Simulation summary

According to PBEsol+DMFT, Li2RhO3 [Immm] has an electronic heat capacity coefficient of 11.238 mJ/(mol K²).

At the r²SCAN level, YbAg2Se2 [P-3m1] shows an E above hull of 50 meV atom⁻¹, a cohesive energy of 3.53 eV per atom, a DOS at EF of 0.30 per eV per atom, a Sommerfeld parameter γ from the bare DOS at EF of 3.60 mJ/(mol K²), a D_calc of 7.93 g/cc and a formation energy with SOC of -0.953 eV per atom.

According to r²SCAN, AlI₆O₁₈Rb₂ [#148] has an E above hull of 16 meV atom⁻¹, a cohesive energy of 3.16 eV per atom, a DOS at EF of 0.30 per eV per atom, a Sommerfeld parameter γ from the bare DOS at EF of 19.2 mJ/(mol K²), a D_calc of 4.91 g/cc and a formation energy with SOC of -0.788 eV per atom.

At the PBEsol+DMFT level, Ca₂MoO₄ [#139] shows an electronic heat capacity coefficient of 10.633 mJ/(mol K²).

At the PBEsol+DMFT level, NbNi3 [P63/mmc] shows an electronic heat capacity coefficient of 6.484 mJ/(mol K²).

At the PET-OMat, harmonic, at constant volume, on a structure that the potential relaxed and DFT didn't level, AuO₂PSr₃ [#156] shows a constant-volume heat capacity CV at 298 K (MLIP, harmonic approximation) of 161.0 J/(mol K).

According to r²SCAN, CuRuY₂ [#123] has an E above hull of 0.0 meV atom⁻¹, a cohesive energy of 4.92 eV per atom, a DOS at EF of 0.67 per eV per atom, a Sommerfeld parameter γ from the bare DOS at EF of 6.28 mJ/(mol K²) and a D_calc of 7.01 g/cc.

At the PBEsol+DMFT level, Co₂PtRh₅ [#139] shows an electronic heat capacity coefficient of 58.848 mJ/(mol K²).

According to r²SCAN, Ba2Fe3B5 [C2] has an E above hull of 325 meV atom⁻¹, a cohesive energy of 4.89 eV per atom, a DOS at EF of 0.41 per eV per atom, a Sommerfeld parameter γ from the bare DOS at EF of 9.6 mJ/(mol K²) and a D_calc of 5.81 g/cc.

At the r²SCAN level, CuPd₅Se₈ [#216] shows an E above hull of 21 meV atom⁻¹, a cohesive energy of 3.50 eV per atom, a DOS at EF of 0.50 per eV per atom, a Sommerfeld parameter γ from the bare DOS at EF of 16.4 mJ/(mol K²) and a D_calc of 7.03 g/cc.

At the r²SCAN level, Ag₄BiF₁₀ [#87] shows an E above hull of 66 meV atom⁻¹, a cohesive energy of 3.09 eV per atom, a DOS at EF of 0.23 per eV per atom, a Sommerfeld parameter γ from the bare DOS at EF of 8.0 mJ/(mol K²), a D_calc of 6.65 g/cc and a formation energy with SOC of -1.549 eV per atom.

As measured, CV2 (hexagonal, P63/mmc) has a density of 5.75 g/cm³ (theoretical). As measured, VC0.5 (alloy, orthorhombic, Pbcn) has a Sommerfeld coefficient of 2.27 mJ/(mol K²). According to r²SCAN, CV₂ [#62] has an E above hull of 0.0 meV atom⁻¹, a cohesive energy of 6.22 eV per atom, a DOS at EF of 0.27 per eV per atom, a Sommerfeld parameter γ from the bare DOS at EF of 1.89 mJ/(mol K²) and a D_calc of 5.85 g/cc.

At the PBEsol+DMFT level, CoSbTe [#31] (lattice fixed to that of IrSbTe) shows an electronic heat capacity coefficient of 2.172 mJ/(mol K²).

At the r²SCAN level, AgKS₂SeZr [#11] shows a phonon entropy Sph(50 K) of 30.0 J/(mol K), a phonon entropy Sph(100 K) of 81.6 J/(mol K), a phonon entropy Sph(200 K) of 163.2 J/(mol K), a phonon entropy Sph(298 K) of 217.8 J/(mol K), a phonon entropy Sph(600 K) of 319.2 J/(mol K) and a phonon entropy Sph(1000 K) of 394.8 J/(mol K).

According to r2SCAN+rVV10, amorphous 38.2SiO₂–34.4SnO₂–14.6Ga₂O₃–12.7In₂O₃ (mol%) (remark: a learned potential made the glass) has a vibrational contribution to the entropy at 300 K of 2.21 k_B per atom and a phonon zero-point energy of 79.0 meV atom⁻¹.

According to r²SCAN, Mn₅Ru [#65] has an E above hull of 9 meV atom⁻¹, a cohesive energy of 3.83 eV per atom, a DOS at EF of 0.54 per eV per atom, a Sommerfeld parameter γ from the bare DOS at EF of 7.68 mJ/(mol K²) and a D_calc of 7.34 g/cc.

According to PBEsol+DMFT, Mo₆Ni₇ [#166] (ε_[1-100] = +1%, uniaxial) has an electronic heat capacity coefficient of 55.30 mJ/(mol K²).

At the r2SCAN+rVV10 level, BaRhAuSb2 [P4/nmm] shows an E above hull of 71 meV atom⁻¹, a cohesive energy of 4.27 eV per atom, a DOS at EF of 0.41 per eV per atom, a Sommerfeld parameter γ from the bare DOS at EF of 4.80 mJ/(mol K²), a D_calc of 9.31 g/cc and a formation energy with SOC of -0.775 eV per atom.

At the r2SCAN+rVV10 level, Ag₂LaSb₂ [#63] shows an E above hull of 39 meV atom⁻¹, a cohesive energy of 3.88 eV per atom, a DOS at EF of 0.31 per eV per atom, a Sommerfeld parameter γ from the bare DOS at EF of 3.65 mJ/(mol K²), a D_calc of 8.09 g/cc and a formation energy with SOC of -0.651 eV per atom.

At the r²SCAN level, Co₂ScTi₂ [#127] shows an E above hull of 192 meV atom⁻¹, a cohesive energy of 4.70 eV per atom, a DOS at EF of 0.88 per eV per atom, a Sommerfeld parameter γ from the bare DOS at EF of 10.35 mJ/(mol K²) and a D_calc of 5.68 g/cc.

According to r²SCAN, Ag₅Ga₃ [#115] has an E above hull of 51 meV atom⁻¹, a cohesive energy of 2.82 eV per atom, a DOS at EF of 0.29 per eV per atom, a Sommerfeld parameter γ from the bare DOS at EF of 5.44 mJ/(mol K²) and a D_calc of 9.18 g/cc.

At the r²SCAN level, Sb₂Ti₃V₃ [#25] shows an E above hull of 44 meV atom⁻¹, a cohesive energy of 4.48 eV per atom, a DOS at EF of 1.05 per eV per atom, a Sommerfeld parameter γ from the bare DOS at EF of 19.76 mJ/(mol K²), a D_calc of 6.78 g/cc and a formation energy with SOC of -0.333 eV per atom.

According to r2SCAN+rVV10, KRbSb₂Zn₂ [#164] has a CV,m at 50 K of 76.8 J/(mol K), a CV,m at 100 K of 119.4 J/(mol K), a CV,m at 200 K of 140.4 J/(mol K), a CV,m at 298 K of 145.2 J/(mol K), a CV,m at 600 K of 148.8 J/(mol K) and a CV,m at 1000 K of 149.4 J/(mol K).

According to r²SCAN, W₇₉Si₂₁ metallic glass (remark: a learned potential made the glass; some cells are partly ordered) has a vibrational contribution to the entropy at 300 K of 4.07 k_B per atom and a phonon zero-point energy of 33.6 meV atom⁻¹.